[r2SCAN meta-GGA] HfTa3Ir4Sn4 [P-43m, No. 215]: ω_log (r2SCAN) = 14.8 meV, r2SCAN London penetration depth λ_L in the clean limit = 110 nm, r2SCAN superconducting coherence length in the clean limit = 431 nm, electron–phonon coupling constant times mean square phonon energy = 133 meV²
[r2SCAN meta-GGA] Zr2Nb4Pb [I4/mmm, No. 139]: ω_log (r2SCAN) = 13.2 meV, r2SCAN London penetration depth λ_L in the clean limit = 58 nm, r2SCAN superconducting coherence length in the clean limit = 42 nm, relative width of the superconducting gap distribution on the Fermi surface (r2SCAN functional) = 54 %, λ⟨ω²⟩ (r2SCAN) = 227 meV², defect-free depairing current density j_dp = 73 MA/cm²